compound  symmetry  case  method  remark  result
YZrInGa  P4mm  on the lattice of ScZrInGa  r²SCAN  doubtful  mean Fermi velocity ⟨v_F⟩ 3.340 10⁵ m/s
SbAsTe3  C2/m  -  HSE06+SOC  -  σ_3/τ (undoped, 300 K) 0.0021 ×10¹⁸ per Ω m s; σ_3/τ (undoped, 600 K) 0.17 ×10¹⁸ per Ω m s; σ_3/τ (undoped, 900 K) 0.97 ×10¹⁸ per Ω m s